Simulation summary

- MoPd<sub>5</sub> (Cmmm): DFT-PBEsol lowest optical phonon at the zone centre (negative if imaginary) 124.5 cm⁻¹
- MgPb2Sn2S5 (Imm2), on the lattice of MgPb2Sn2Se5: DFT-PBEsol lowest optical phonon at the zone centre (negative if imaginary) -116.8 cm⁻¹
- Al<sub>3</sub>AsPSb (Cm), +2.25% [010]/[001] shear strain: PET-OMat-S+D3(BJ) (machine-learned potential) lowest optical phonon at the zone centre (negative if imaginary) 39.16 cm⁻¹
- Co<sub>5</sub>NiTi (P4/mmm), lattice parameters set to TiNiPt<sub>5</sub> values: DFT-r2SCAN (remark: doubtful) lowest optical phonon at the zone centre (negative if imaginary) -512.7 cm⁻¹
- Al<sub>2</sub>Fe<sub>7</sub> (P-3m1): DFT-PBEsol lowest optical phonon at the zone centre (negative if imaginary) 139.9 cm⁻¹
- C<sub>2</sub>O<sub>2</sub>Rb (C2/m): DFT-PBEsol lowest optical phonon at the zone centre (negative if imaginary) 65.13 cm⁻¹
- BiCa<sub>2</sub>Rb<sub>2</sub>Sb (P4mm), ε_[100] = -3%, uniaxial: DFT-PBEsol lowest optical phonon at the zone centre (negative if imaginary) 46.14 cm⁻¹
- Se<sub>3</sub>TaTeW (P3m1): r2SCAN+rVV10 lowest optical phonon at the zone centre (negative if imaginary) 19.61 cm⁻¹
- TaTiW6 (Cmmm): DFT-PBEsol lowest optical phonon at the zone centre (negative if imaginary) 142.5 cm⁻¹, electron-phonon coupling constant λ 0.211, electrons' mean free path at 300 K 18.87 nm
- BiSbS3 (Pmn21), on the lattice of BiSbSe3: rVV10 lowest optical phonon at the zone centre (negative if imaginary) -35.96 cm⁻¹
- W2Zr2S7Se (P3m1): rVV10 lowest optical phonon at the zone centre (negative if imaginary) 12.52 cm⁻¹
- CaSn<sub>2</sub>Te<sub>3</sub> (P-3m1): PET-MAD-S 1.6 (machine-learned potential) lowest optical phonon at the zone centre (negative if imaginary) 43.19 cm⁻¹
- S<sub>2</sub>Se<sub>4</sub>Sn<sub>2</sub>Ti (C2/m): rVV10 lowest optical phonon at the zone centre (negative if imaginary) -108.7 cm⁻¹
- hexagonal GeMn<sub>3</sub> (P6<sub>3</sub>/mmc), +2.4% (11-20) biaxial strain: DFT-r2SCAN lowest optical phonon at the zone centre (negative if imaginary) 107.6 cm⁻¹
- Ni<sub>5</sub>Pb (R32): DFT-PBEsol lowest optical phonon at the zone centre (negative if imaginary) 87.66 cm⁻¹
- CuIn<sub>2</sub>PtTi<sub>2</sub> (P-6m2): MACE-MPA-0 (machine-learned potential) lowest optical phonon at the zone centre (negative if imaginary) 41.33 cm⁻¹
- CaO<sub>8</sub>Sc<sub>4</sub>Sr (F-43m): rigid-ion Morse (force field) lowest optical phonon at the zone centre (negative if imaginary) 151.2 cm⁻¹
- CsI<sub>6</sub>Sb (R-3m): PET-OMat-S (machine-learned potential) lowest optical phonon at the zone centre (negative if imaginary) 19.95 cm⁻¹
- Ba2SeH2 (P-3m1), at 4 GPa: DFT-PBEsol lowest optical phonon at the zone centre (negative if imaginary) 80.45 cm⁻¹, mean electronic relative permittivity 4.958, long-wavelength refractive index (mean over directions) 2.227, birefringence (extraordinary less ordinary index) -0.008
- VGe (P213), on the lattice of RuGe: HISS lowest optical phonon at the zone centre (negative if imaginary) 116.5 cm⁻¹
- Br<sub>6</sub>LiNaSn<sub>2</sub> (R3): r2SCAN+D3(BJ)-ATM lowest optical phonon at the zone centre (negative if imaginary) 39.00 cm⁻¹, mean electronic relative permittivity 4.128, long-wavelength refractive index (mean over directions) 2.032, birefringence (extraordinary less ordinary index) -0.014
- HfTi2GaB (P4/mmm): AM05 lowest optical phonon at the zone centre (negative if imaginary) 108.8 cm⁻¹
- GaNbO4 (C2/m), -0.75% biaxial strain in the (001) plane: DFT-PBEsol lowest optical phonon at the zone centre (negative if imaginary) 110.3 cm⁻¹, mean electronic relative permittivity 4.558, long-wavelength refractive index (mean over directions) 2.135
- S<sub>2</sub>Se<sub>4</sub>SnZr<sub>2</sub> (P3m1): rVV10 lowest optical phonon at the zone centre (negative if imaginary) 20.32 cm⁻¹
- Ba<sub>2</sub>BiLaO<sub>6</sub> (C2/m), ε_[010] = -1.5%, uniaxial: PET-OMAD-S+D3(BJ) (machine-learned potential) lowest optical phonon at the zone centre (negative if imaginary) 40.45 cm⁻¹
- Ge<sub>2</sub>HfNi<sub>2</sub> (I4/mmm): MACE-MPA-0 (machine-learned potential) lowest optical phonon at the zone centre (negative if imaginary) 75.22 cm⁻¹
- Mo<sub>2</sub>NbReSe<sub>8</sub> (Pmm2): r2SCAN+rVV10 lowest optical phonon at the zone centre (negative if imaginary) 26.48 cm⁻¹
- silver aluminum ditelluride (Pna2<sub>1</sub>): DFT-PBEsol lowest optical phonon at the zone centre (negative if imaginary) 29.98 cm⁻¹
- Al<sub>4</sub>CuRh<sub>2</sub> (Cmmm): DFT-PBEsol lowest optical phonon at the zone centre (negative if imaginary) 126.2 cm⁻¹, electron-phonon coupling constant λ 0.568, electrons' mean free path at 300 K 7.000 nm
- Cu2InGaS4 (I-4), +1.5% uniaxial strain along [110], other dimensions held: PET-OMAD-S (machine-learned potential) lowest optical phonon at the zone centre (negative if imaginary) 68.72 cm⁻¹
- Au<sub>2</sub>F<sub>8</sub>LiNa (C2/m), +2.4% (001) biaxial strain: PBE0 lowest optical phonon at the zone centre (negative if imaginary) -106.8 cm⁻¹
- IrSrZn<sub>2</sub> (R3m), -4.5% (0001) biaxial strain: DFT-r2SCAN lowest optical phonon at the zone centre (negative if imaginary) 41.19 cm⁻¹